fluorite-type strontium chloride, +1% biaxial strain parallel to (110), zero out-of-plane strain / GW (G0W0@PBE) / calculated energy band gap 7.67 eV [measured: unstrained SrCl2 (Fm-3m): band gap = 7.5 eV]
Na2SrSe2 (#164) / DD-RSH-CAM with spin-orbit coupling / calculated energy band gap 4.24 eV
Ir6Ga2B (#225) / GGA-PBE / calculated energy band gap 0.00 eV
SnSiGe2O8 (P2/m), +3.38% shear strain between [001] and [010] / r2SCAN+D3(BJ) / calculated energy band gap 2.07 eV